First-principles data

Compound  Space group  Theory  Remark  Result
tetragonal Bi2YNa2Cs  No. 81  r2SCAN  -  unit cell volume (Z = 4) 947.8 Å³
SrCaNb2B8  Immm  PET-OMat-S (machine-learned potential)  -  unit cell volume 262.3 Å³; number of formula units Z 2; volume per atom 10.93 Å³
tetragonal bismuth oxyselenide (Bi2O2Se)  No. 139  PET-OMAD-S (machine-learned potential)  -  unit cell volume (10 atoms) 181.9 Å³
rhombohedral BiY3O6  No. 148  r2SCAN  -  unit cell volume (hexagonal axes, 60 atoms) 896.4 Å³
orthorhombic Co5PdFe3Mn  No. 25  PBEsol  doubtful  unit cell volume 110.3 Å³; number of atoms in the cell 10
Sr4ZnHg3O8  R-3m  SG4  -  unit cell volume (hexagonal axes) 953.9 Å³; number of formula units Z 3
trigonal Ni11O12  No. 164  r2SCAN  -  unit cell volume (Z = 1) 211.6 Å³; volume per atom 9.200 Å³
trigonal SnSi5C6  No. 156  PET-OMat-S (machine-learned potential)  -  unit cell volume 136.9 Å³; number of formula units Z 1
monoclinic CuPt3Co3  No. 8  PBEsol  -  unit cell volume (Z = 2) 179.0 Å³
RuPt4Ni3  I4/mmm  HSE06  doubtful  unit cell volume (Z = 2) 223.6 Å³
tetragonal Mo5Ta  No. 123  EAM (force field)  -  unit cell volume 95.68 Å³; number of atoms in the cell 6
scheelite-type lutetium vanadate  No. 88  PET-OMat-S (machine-learned potential)  -  unit cell volume (Z = 4) 277.6 Å³
CdCuF4  I4/mcm  PBE  -  unit cell volume (Z = 4) 309.3 Å³
rhombohedral PtCo5  No. 155  r2SCAN  -  unit cell volume (hexagonal axes) 208.8 Å³; number of atoms in the cell 18
tetragonal IrRbGe  No. 129  r2SCAN  -  unit cell volume 197.7 Å³; number of formula units Z 2; volume per atom 32.95 Å³
BaReF6  R-3m  r²SCAN+rVV10  -  unit cell volume (hexagonal axes, Z = 3) 350.3 Å³
orthorhombic In6Cu6Na  No. 71  r2SCAN  -  unit cell volume (26 atoms) 451.9 Å³; volume per atom 17.38 Å³
orthorhombic InZnAsTe  No. 31  r²SCAN+rVV10  -  unit cell volume (Z = 2) 225.0 Å³
SnSi3C2Ge2  P3m1  PBE  -  unit cell volume 129.0 Å³; number of formula units Z 1
NiCuAl3  P3m1  r2SCAN  -  unit cell volume 69.95 Å³; number of atoms in the cell 5
orthorhombic tin difluoride (SnF2)  No. 33  r2SCAN  -  unit cell volume 215.8 Å³; number of atoms in the cell 12; volume per atom 17.98 Å³
trigonal Mg2CaSbAs  No. 156  r2SCAN  -  unit cell volume 129.3 Å³; number of atoms in the cell 5
B2 NbRu  Pm-3m  revTPSS  -  unit cell volume 31.20 Å³; number of formula units Z 1
hexagonal Co3Ti3Si2Ge  No. 174  PET-OMat-S (machine-learned potential)  -  unit cell volume (Z = 1) 118.9 Å³
corundum-type manganic oxide  -  PBEsol  not the ground state  unit cell volume (hexagonal axes, 30 atoms) 281.2 Å³
vacancy-ordered double perovskite cesium hexaiodoplatinate(IV)  -  r2SCAN  -  unit cell volume 1547 Å³; number of formula units Z 4
tetragonal ZrAl2BaO6  No. 123  MACE-MPA-0 (machine-learned potential)  -  unit cell volume (Z = 1) 108.8 Å³
alpha-NaFeO2-type lithium selenoindate  No. 166  PBE  -  unit cell volume (hexagonal axes) 265.6 Å³; number of atoms in the cell 12
cubic Ag3CuCl4  No. 215  r²SCAN+D3(BJ)  -  unit cell volume (8 atoms) 194.4 Å³
cubic AuScGe  No. 216  SCAN  -  unit cell volume 237.6 Å³; number of formula units Z 4
hexagonal CuLaSi  No. 194  r2SCAN  -  unit cell volume (Z = 2) 129.1 Å³
monoclinic Hg4Be2TeSe5  No. 8  r2SCAN  -  unit cell volume 612.9 Å³; number of formula units Z 2